Calculated properties

Compound & Symmetry & System & Theory & Remark & BTE-calculated LTC along the b axis at room temperature using a machine-learning force field (MLFF) [W m⁻¹ K⁻¹] & Lattice thermal conductivity κ$_{L}$ in the c direction at room temperature from the phonon BTE with a machine learning interatomic potential [W m⁻¹ K⁻¹] \\
\hline
Ce5Nb2O12 & C2/m & temperature: 300 & Boltzmann equation in PET-OMat, on a structure that the potential relaxed and DFT didn't & without scattering by electrons or spins & 4.23 & 3.41 \\
full-Heusler Ru$_{2}$ZrSn & - & temperature: 300 & Boltzmann equation in PET-MAD, on a structure that the potential relaxed and DFT didn't & without scattering by electrons & 31.13 & 31.13 \\